Calculated properties

r²SCAN gives MoCo (P4/mmm, tetragonal) a total magnetic moment per atom of 0.00 Bohr magnetons per atom.
r²SCAN predicts that YAg3Sc2Se6 (C2/m, monoclinic) (remark: without LO-TO splitting) has a top zone-centre optical mode of 233 cm⁻¹.
r2SCAN+U gives GdFe3(BO3)4 (P3121) a total magnetic moment per atom of 0.00 Bohr magnetons per atom.
SOGGA predicts that Zn3PrBi2 (P-3m1, trigonal) ((0001) biaxial strain, ε = +2.4%) has a density of states within about 0.2 eV of the Fermi energy of 1.569 states/eV per atom, a degree of spin polarisation around EF of 79.46 % and a largest atomic spin magnetic moment of 2.115 μ_B.
HSE06 gives antisite Ca on the Bi sublattice in Ca2AgBiS4 (Fmm2, orthorhombic) (remark: further charges may be stable) a (0/-) thermodynamic transition level above the valence band edge of 0.00 eV and a (0/-) thermodynamic transition level below the conduction band edge of 1.31 eV.
PBEsol gives Hg2Zn4S5Se (R3m, rhombohedral) a heat of formation of -0.57 eV/atom.
r2SCAN+rVV10 predicts that RaPH (R3m, rhombohedral) has a hole effective mass in the ab plane of 0.56 m₀ and a c-axis hole effective mass of 0.64 m₀.
r2SCAN+rVV10 shifted to the HSE06 gap predicts that BaMnSn2Se4 (Cmcm, orthorhombic) has a theoretical E_onset − Eg of 0.24 eV, a direct absorption edge (α = 10 μm⁻¹) of 1.78 eV, a linear absorption coefficient (direct transitions, 589 nm) of 16 per μm and an ideal solar conversion efficiency of a 0.5 micron thick PV cell without phonon-assisted absorption of 24.7 %.
r2SCAN+rVV10 predicts that C8H12FeKN8 (C2/c, monoclinic) has a Bader partial charge averaged over K sites of 0.89 e, a Bader partial charge averaged over Fe sites of 1.22 e, a Bader partial charge averaged over C sites of 0.69 e, a Bader partial charge averaged over N sites of -1.38 e and a Bader partial charge averaged over H sites of 0.28 e.
r²SCAN gives ErTm5N6 (C2/m) an n-type DOS effective mass of 0.59 m₀, a 300 K effective density of conduction-band states NC of 1.1e+19 per cm³, a CB1–CB2 separation of 1.62 eV, an effective hole mass of 0.47 m₀, a density-of-states mass md* for holes of 1.2 m₀ and a NV (300 K) of 3.1e+19 per cm³.
r²SCAN gives Pt2AuZn6 (Immm) an average QTAIM atomic volume of Pt of 23.5 Å³, an average QTAIM atomic volume of Au of 24.2 Å³ and an average QTAIM atomic volume of Zn of 13.9 Å³.
r²SCAN gives Cu2As on β-Ga2O3(100) a specific interfacial energy of 1.17 J m-2.
HSE06 with spin–orbit coupling gives holes in AgZn2GaO4 (I-42m) a maximum PF/τ at 300 K of 21 ×10¹⁰ W/(m K² s), a maximum PF/τ at 600 K of 32 ×10¹⁰ W/(m K² s) and a maximum PF/τ at 900 K of 34 ×10¹⁰ W/(m K² s).
r²SCAN predicts that TiPtSi (Pnma) has a ρλ along the worst axis of 132 ×10⁻¹⁶ Ω m².
r²SCAN predicts that Cu4In3Sn (Pmm2, orthorhombic) has a bare plasma frequency ωpl of 7.79 eV, a root-mean-square Fermi velocity of 11.7 ×10⁵ m/s, an electrical resistivity times electron MFP of 9.72 ×10⁻¹⁶ Ω m², a plasma frequency along the direction where it is lowest of 6.82 eV, a maximum plasma energy ħω_p of 8.45 eV and a resistivity–mean free path product along the best axis of 8.41 ×10⁻¹⁶ Ω m².
r2SCAN+rVV10 shifted to the HSE06 gap gives Mn2Ga2Se5 (P-3m1, trigonal) a long-wavelength refractive index of 2.77, a high-frequency dielectric constant of 7.65, a refractive index n (λ = 589 nm) of 3.08, an optical anisotropy Δn in the long-wavelength limit of 0.196, a double refraction for 589 nm light of 0.453 and a direct absorption edge (α = 1 μm⁻¹) of 1.63 eV.